Calculated properties

| Compound | Space group | Functional | Unit cell volume (Z = 1) [Å³] | Volume per atom [Å³] |
|---|---|---|---|---|
| Sc₂Au₂CuZnAl₂ | P4̄m2, #115 | PET-MAD-S 1.6 (machine-learned potential) | 132.4 | 16.55 |